formula  symmetry  functional  result
Al(111) bonded to Al2O3(01−12) (corundum structure)  -  r2SCAN+rVV10  interface spacing 2.00 Å
Ba2Pd6PtP  C2/m  r²SCAN  unscreened free-electron (Drude) plasma energy 2.57 eV; lowest principal unscreened plasma frequency 2.35 eV; solar absorptance α_s (opaque) 48 %; T_vis of a 10 nm film 25 %; width of the hyperbolic region 0.00 eV; average interband ε₂ between 800 and 2500 nm 26